Simulation summary

formula  symmetry  system  method  remark  result
MoPt  P6̄m2  -  GGA-PBEsol  -  calculated VBM–CBM gap 0.00 eV
L12 FeNi3  Pm-3m  (100) surface, ending in 2 Ni over FeNi  r²SCAN  -  electron work function 4.69 eV
Sr₃MnTiO₇  I4mm  at T = 300 K  r²SCAN+U  -  κ_lat 6.0 W/mK; κ_lat without phonon-isotope scattering 6.0 W/mK; κ_lat (grain size 100 nm) 4.5 W/mK; thermal diffusivity of the lattice 2.2 mm²/s; CV/V 2.68 MJ/(m³ K); heat-capacity-weighted anharmonic linewidth-to-frequency ratio in percent 2.8
MgHfO₃  R3c  -  r²SCAN  -  highest zone-center phonon frequency of the computed cell 762.1 1/cm
Y2PtGe  P21/m  -  r²SCAN  -  real part of the relative permittivity at 633 nm 1.8; imaginary dielectric function ε2(633 nm) 19
OsTe₂  Pnnm  holes in the valence band  HSE06 + SOC  -  Seebeck coefficient at 300 K and a carrier concentration of 1e+18 cm⁻³ 446 μV/K; Seebeck coefficient at 300 K and a carrier concentration of 1e+19 cm⁻³ 253 μV/K; Seebeck coefficient at 300 K and a carrier concentration of 1e+20 cm⁻³ 98 μV/K; Seebeck coefficient at 300 K and a carrier concentration of 1e+21 cm⁻³ 55 μV/K
ScCr2Te4  C2/m  -  r²SCAN+rVV10  -  electric field gradient Vzz at Sc 1.14 ×10²¹ V/m²; Sc-site field-gradient asymmetry parameter 0.60; size of the Sc NMR quadrupolar coupling CQ 6.07 MHz; frequency of the uppermost Sc NQR line 1.25 MHz; electric field gradient Vzz at Cr -0.84 ×10²¹ V/m²; Cr-site field-gradient asymmetry parameter 0.14
Ti₄NiGa₃  Pmm2  -  r²SCAN  -  E_form -0.44 eV/atom
Y₂Ru₂O₇  Fd3̄m  at T = 300 K  r²SCAN  -  50% thermal conductivity accumulation frequency 59 1/cm; 90% thermal conductivity accumulation frequency 160 1/cm
SrIn3Sn  Cmcm  -  r²SCAN  -  perceptual lightness L* 83; color coordinate a* -1; CIE 1976 b* coordinate -2; metric chroma C*ab 2
chalcopyrite CuAlSe₂  -  -  r²SCAN  -  electric field gradient Vzz at Cu 0.76 ×10²¹ V/m²; Cu-site field-gradient asymmetry parameter 0.00; size of the Cu NMR quadrupolar coupling CQ 4.05 MHz; frequency of the uppermost Cu NQR line 2.02 MHz; electric field gradient Vzz at Al -0.164 ×10²¹ V/m²; Al-site field-gradient asymmetry parameter 0.00
BiAsO₃  P4₁  temperature: 300  Boltzmann equation in PET-MAD, on a structure that the potential relaxed and DFT didn't  -  ratio of coherences' conductivity κC to total lattice thermal conductivity at 300 K (Boltzmann equation, machine-learned force field) 31.47 %; 4-phonon scattering normalised by total scattering for heat-transporting modes at 300 K (phonon Boltzmann equation, MLFF) 15.6 %; κ-weighted median phonon MFP (MLIP, BTE, 300 K) 6.9 nm; aa component of the lattice thermal conductivity tensor at 300 K (phonon Boltzmann equation, ML interatomic potential) 1.17 W/mK; κ_lat along the b axis at 300 K from the phonon Boltzmann equation with a machine-learned potential 1.17 W/mK; MLIP-based BTE lattice thermal conductivity along c at 300 K 1.12 W/mK
LuNiC₂  Cm  double counting: fixed, bands: r2scan, kelvin: 600  r²SCAN+DMFT at 600 K with a fixed double counting  -  proportion of states on the magnetic ions at the poorer edge of the DMFT band gap, defined as 0 if the gap is absent or set by a broad band 0.00 %
CaSn2Bi2  R-3m  (10-11) surface, 11.6 Å film  TM  doubtful: it includes the strain energy of another functional's geometry  surface energy 0.81 J m⁻²
Mg₂NbO₂F₃  Pmn2₁  -  r²SCAN  -  density ρ 4.37 g/cm3; formation energy with respect to competing phases 11 meV/atom; cohesive energy (E_coh) 5.62 eV/atom
LiGe₃P₃  Pbam  -  G0W0 with spin-orbit coupling  -  calculated VBM–CBM gap 1.60 eV